1. SnAs2O6F2 in P-3m1: r2SCAN+D3(BJ) (remark: doubtful) harmonic average of the effective mass of holes over crystal directions 1.930 mₑ
2. CdAl4As2P2S in Pm, -0.75% biaxial strain in the (001) plane: DFT-r2SCAN ΔE vs. the undeformed cell 1.380 meV/atom, average in-plane stress (σ_xx + σ_yy)/2 (tensile > 0) -1.283 GPa
3. Fe-Co-Ni compound FeCo2Ni in I-4m2: r2SCAN + SOC orbital moment per Ni atom (M ∥ c) 0.039 μ_B, orbital contribution to the Ni magnetic moment with spins oriented along the a axis 0.035 μ_B
4. Ba5As2OS in Cmc21: r2SCAN+rVV10 compression modulus 34 GPa
5. Na5InF8 (sodium indium fluoride) in I-4: HSE06+BSE lowest direct exciton binding energy 2.051 eV, energy of the first bright exciton 4.794 eV, strong-absorption onset (α = 10 μm⁻¹) 5.147 eV, R(589 nm) 4.089 %, refractive index at 589 nm 1.507
6. RbGdS2 in R-3m: r2SCAN+rVV10 modulus of the gadolinium nuclear quadrupole coupling e²Qq/h 156 MHz, position of the highest-frequency peak in the gadolinium NQR spectrum 78.1 MHz, electric field gradient V_zz at S 0.01 ×10²¹ V/m², (V_xx − V_yy)/V_zz at the S site 0.69, modulus of the sulfur nuclear quadrupole coupling e²Qq/h 0.016 MHz, position of the highest-frequency peak in the sulfur NQR spectrum 0.009 MHz
7. Rb2Li2HfS4 (rubidium lithium hafnium sulfide) in C2/m: DFT-r2SCAN density of states effective mass for electrons 1.9 mₑ, effective conduction band density of states (300 K) 6.7e+19 cm⁻³, splitting between the lowest and second-lowest conduction bands 1.47 eV, effective mass of a hole (m*_h) 0.94 mₑ, m_h* (DOS) 2.2 mₑ, valence-band effective DOS at 300 K 8.1e+19 cm⁻³
8. face-centered tetragonal In, substitutional mercury, 1/32 substitution: DFT-r2SCAN average nearest-neighbor distance at the 12-coordinate dopant site 3.324 Å, change in cell volume per atom -0.198 %